DFT results

Compound & Space group & Theory & Result \\
\hline
Cs3IrF7 & P4/mbm & DFT-r2SCAN & electron density of states mass 11 m_e; effective density of conduction states at 300 K 9.5e+20 per cm³; distance to the next conduction band of its spin 0.00 eV; distance to the conduction bottom of the other spin 2.83 eV; hole density of states mass 16 m_e; effective density of valence states at 300 K 1.6e+21 per cm³ \\
C40H26Br2 & C2 & r²SCAN+rVV10 & electron density of states mass 6.4 m_e; effective density of conduction states at 300 K 4.1e+20 per cm³; distance to the next conduction band 0.42 eV; hole mass 3.1 m_e; hole density of states mass 3.5 m_e; effective density of valence states at 300 K 1.7e+20 per cm³ \\
Na$_{5}$SrTaP$_{4}$ & Cc & DFT-r2SCAN & electron density of states mass 0.89 m_e; effective density of conduction states at 300 K 2.1e+19 per cm³; distance to the next conduction band 0.52 eV; hole mass 5.5 m_e; hole density of states mass 10 m_e; effective density of valence states at 300 K 8.2e+20 per cm³ \\
Rb$_{2}$Te$_{2}$ & Pbam & r²SCAN+rVV10 & electron density of states mass 2.7 m_e; effective density of conduction states at 300 K 1.1e+20 per cm³; distance to the next conduction band 0.00 eV; hole mass 0.67 m_e; hole density of states mass 0.79 m_e; effective density of valence states at 300 K 1.8e+19 per cm³ \\